Compound  Symmetry  Functional  Result
cubic ZrO<sub>2</sub>(111)/PtS<sub>2</sub>(0001) junction  -  r2SCAN+rVV10  work of separation 0.616 J/m2; shortest distance across the interface 3.00 Å; interfacial dipole energy 0.512 eV
monoclinic Ca<sub>2</sub>MgS<sub>2</sub>Te  C2/c  r2SCAN+D3(BJ)-ATM  CBM effective mass 0.44 m₀
trigonal Br<sub>6</sub>InTlZr  P-31c  r2SCAN+rVV10  Br quadrupolar coupling magnitude 89.5 MHz; highest-frequency Br NQR line 51.4 MHz
monoclinic Li<sub>2</sub>MgO<sub>6</sub>Tc<sub>2</sub>  P2<sub>1</sub>  r2SCAN  shear elastic modulus 52 GPa; tensile modulus 133 GPa